Simulation summary

## H1 In1 S2 (Pmn2₁)
r²SCAN results
hydrostatic piezoelectric strain constant: 12.7 pC/N
lowest eigenvalue of the piezoelectric strain tensor d_3jk (field along polar axis 3): -7.3 pC/N
largest shear piezoelectric strain constant: 21.4 pC/N
largest squared coupling factor of the thickness-shear mode: 6.5 %